Computed values

Compound & Space group & System & Theory & Coefficient of the T-linear term in the electronic heat capacity [mJ/(mol K²)] \\
\hline
rhombohedral Mo-Pt-Cu compound Mo3Pt2Cu3 & R32 & - & PBEsol+DMFT & 10.624 \\
CoPdNi4B2 & Pm & - & PBEsol+DMFT & 24.760 \\
ZrNi2Si2 & I4/mmm & - & PBEsol+DMFT & 6.290 \\
Fe3B & Pnma & -1% biaxial strain in the (010) plane & PBEsol+DMFT & 40.28 \\
CoPt2Ni9 & P-3m1 & +1% biaxial strain in the (0001) plane & PBEsol+DMFT & 231.6 \\
tetragonal Sc-Zr-Fe compound Sc4ZrFe5 & P4/mmm & at 6 GPa & PBEsol+DMFT & 81.01 \\
rhombohedral platinum nickel silicide (PtNi2Si4) & R-3m & - & PBEsol+DMFT & 4.508 \\
tetragonal Zr-Co-Zn compound ZrCoZn5 & P4/mmm & - & PBEsol+DMFT & 13.839 \\
MoSiC2 & R3m & - & PBEsol+DMFT & 3.792 \\
orthorhombic Fe-Zr-Pb compound FeZrPb & Ima2 & - & PBEsol+DMFT & 6.633 \\
monoclinic Fe2Mn2Ge2N & C2/m & - & PBEsol+DMFT & 58.072 \\
hexagonal Ni-Au-Sn compound Ni3AuSn2 & P6/mmm & - & PBEsol+DMFT & 10.890 \\